First-principles data

Q: What does WC give for Co4 Mn1 Sn2 Ti1 in No. 123 (superlattice, 1/1 stacking)?
A: The N(E) within ~0.4 eV of EF is 0.523 states/eV per atom, the degree of spin polarisation around EF is 24.27 % and the highest spin magnetic moment among all atomic sites is 3.156 Bohr magnetons.

Q: What does DFT (LDA) give for Cr3 Hf2 N6 Nb1 in No. 156 (under an applied pressure of 10 GPa)?
A: The N(E) within ~0.4 eV of EF is 0.513 states/eV per atom, the degree of spin polarisation around EF is 22.96 % and the highest spin magnetic moment among all atomic sites is 1.734 Bohr magnetons.